1. Ni₇Si (Fm3̄m), (331) surface plane: DFT-PBEsol γ_surf 2.57 J m-2
2. FeCo₃ (R3̄m), (112̄0) surface plane, 4.9 Å film: MEAM (force field) γ_surf 2.17 J m-2
3. La₂IrPd (Amm2), (010) surface plane, 3.9 Å film: PET-MAD-S 1.6 (machine-learned potential) γ_surf 0.92 J m-2
4. Cs₂AgI (Fm3̄m), (321) surface plane: DFT-r2SCAN γ_surf 0.15 J m-2